Simulation summary

Formula; Symmetry; Case; Functional; Remark; Result; experimental value
Sr5Al3F19; I4/m; -; DFT-r2SCAN; -; ΔH_f -4.08 eV per atom; -
ZnInON; Pmc21; -; DFT-r2SCAN; -; average energy of the polar longitudinal-optic modes 61 meV; -
SrYAu2Ga4; Amm2; -; DFT-r2SCAN; -; "N_4d(E_F) of Sr in states/(eV·Sr atom) 0.24; N_4d(E_F) of Y in states/(eV·Y atom) 0.48; N_5d(E_F) of Au in states/(eV·Au atom) 0.058; N_4s(E_F) of Ga in states/(eV·Ga atom) 0.031; N_4p(E_F) of Ga in states/(eV·Ga atom) 0.17"; -
Ba4Te3Se; Pmmm; -; r²SCAN+rVV10; -; bulk modulus B 34 GPa; -
Gd2(BO3)F3; P21/c; -; DFT-r2SCAN; -; "max. atomic-sphere spin moment m_s 6.89 μB; mean spin-splitting energy over the uppermost 1 eV of the occupied bands 0.008 eV; splitting between spin-up and spin-down bands averaged over the bottom 1 eV of empty states 0.00 eV; energy difference E_non-AM − E_AM between the most stable non-altermagnetic and altermagnetic orders 0.0 meV per magnetic atom"; -
keatite (SiO2); -; substitutional Er impurity at the Si site (site 1 of 2), 1 in every 12 substituted; DFT-PBEsol; -; "total spin magnetic moment of the cell 4 μB; largest single-site spin moment (m_max) 3.067 μB"; -
Cu2CdGeTe2Se2; C2; conduction-band electrons; r²SCAN+SOC; The undoped crystal's own electrons and holes change the coefficient by 10 μV/K or more up to 10¹⁹ per cm³ at 600 K and up to 10¹⁹ at 900 K, and the second set's often at heavier doping and lower temperature too. Those values hang on the gap, and on giving electrons and holes the same relaxation time. r2SCAN usually makes a gap too narrow. HSE06 gives these bands a gap of 0.69 eV; "maximum S²σ/τ at room temperature 4.0 ×10¹⁰ W/(m K² s); maximum S²σ/τ at 600 K 12 ×10¹⁰ W/(m K² s); maximum S²σ/τ at 900 K 21 ×10¹⁰ W/(m K² s)"; -
IrCo2RuSi4; Pmmm; -; PBEsol+DMFT; -; "maximum dynamically screened moment of a d shell in the paramagnetic state 0.133 μB; largest instantaneous d-shell moment m_inst 1.391 μB; quasiparticle mass enhancement 1/Z 1.196"; -
Ba2WO3F4; Cc; -; DFT-r2SCAN; -; "band-gap shift per unit pressure 19.8 meV/GPa; computed band gap volume deformation potential -1.26 eV; computed volume deformation potential of the minimum direct band gap -1.30 eV; incompressibility K 63.9 GPa"; -
R-3 BaSnF6(01-12) on P2/c ScNbO4(110); -; -; r²SCAN+rVV10; -; "work of separation W_sep 1.34 J/m^2; shortest distance across the interface 2.00 Å; interface dipole Δ -0.25 eV"; -
Ag3Ni2RhO6; C2/m; -; r²SCAN+U; -; Fermi-level density of states 0.37 per eV per atom; -
Ga2AsP(100) [zincblende (110)] with a BeTe(110) overlayer, lattice match 3; -; -; r²SCAN+rVV10; -; "ideal work of separation 0.61 J/m^2; minimum film–substrate interatomic distance 2.17 Å; interface dipole Δ -0.23 eV"; -
Y3MoC3; Cmcm; -; DFT-r2SCAN; -; magnetization M 0.07 μB/atom; -
Y4ScN4F2; P-3m1; -; r²SCAN+rVV10; -; "area-weighted mean surface energy from the Wulff construction 0.65 J/m^2; area fraction of the dominant facet family in the Wulff shape 64 %; flatness of the Wulff polyhedron 4.12; Wulff shape elongation 1; ECS sphericity 0.64; 5 nm particle formation energy -2.476 eV per atom"; -
Fe(OH)Br; C2/m; -; r²SCAN+U+rVV10; -; "absolute value of eQV_zz/h at the bromine nucleus 26.4 MHz; highest pure quadrupole resonance frequency of bromine 13.7 MHz"; -
Mg2Cd3TeS4; I-4m2; self-trapped electron polaron; r²SCAN+rVV10; no self-trapped carrier was found; trapping energy E_trap 0.00 eV; -
Rb2NaCoH6; Fm-3m; -; DFT-r2SCAN; -; computed E_g^dir 1.90 eV; -
Al5N2P2Sb; I-4m2; -; PET-OMat-S (machine-learned potential); -; volume 17.3 Å^3/atom; -
NiP–InGaAs2(001) interface; -; -; r²SCAN with HSE06 band edges; this method failed its lab check; "electron Schottky barrier 0.03 eV; hole Schottky barrier 0.49 eV"; -
α-ThSi2-type SrSi2; -; -; HSE06+SOC; -; "S_undoped(300 K) -1 uV/K; S_undoped(600 K) -3 uV/K; S_undoped(900 K) -3 uV/K"; -
YAl6; P4/nbm; substitutional Sr impurity at the Y site, 1 in every 4 substituted; DFT-HSE06; -; average DOS within approximately ±0.4 eV of the Fermi level 0.232 states/eV per atom; -
Ba3Ru2TaO9; P63/mmc; -; DFT-r2SCAN; -; Fermi-level density of states 0.24 per eV per atom; -
ZrSe3(001) with a TiN(100) overlayer; -; -; r²SCAN+rVV10; this method failed a lab check: work of separation; work of separation W_sep 1.00 J/m^2; -
Fe2AsI; R3m; at 4.5 gigapascals; r²SCAN+rVV10; -; magnetization M 1.23 μB/atom; -
HfNiRh2; P4/mmm; -; DFT-r2SCAN; -; "principal component of the electric field gradient at the hafnium site -2.06 ×10²¹ V/m²; asymmetry parameter of the electric field gradient at Hf 0.00; absolute value of eQV_zz/h at the hafnium nucleus 168 MHz; highest pure quadrupole resonance frequency of hafnium 36.1 MHz; principal component of the electric field gradient at the nickel site 0.07 ×10²¹ V/m²; asymmetry parameter of the electric field gradient at Ni 0.00"; -
C6H7NO3; P21/m; -; r²SCAN+rVV10; -; "principal component of the electric field gradient at the nitrogen site 11.9 ×10²¹ V/m²; asymmetry parameter of the electric field gradient at N 0.75; absolute value of eQV_zz/h at the nitrogen nucleus 5.88 MHz; highest pure quadrupole resonance frequency of nitrogen 5.51 MHz"; -
La2NiHgO6; R-3; -; DFT-PBEsol; -; computed band gap E_g 0.97 eV; -
Cs3Bi4; Immm; -; r²SCAN+rVV10; -; volume 49.6 Å^3/atom; -
HgCdTe2; R3m; -; r²SCAN+rVV10; -; "shear elastic modulus 13 GPa; Young's modulus of elasticity 36 GPa"; -
YSc3; Cmcm; -; DFT-r2SCAN; -; magnetization M 0.68 μB/atom; -
Mn3PtTe8; R-3m; -; r²SCAN+rVV10; -; DOS(E_F) (with SOC) 0.37 per eV per atom; -
Mg2VO4; Imma; -; DFT-r2SCAN; -; "ρ 3.71 g/cm3; energy relative to the most stable decomposition products 17 meV atom⁻¹; E_coh per atom 5.62 eV per atom"; Mg2VO4 (spinel, Fd-3m): density = 3.66 g/cm³ (X-ray density)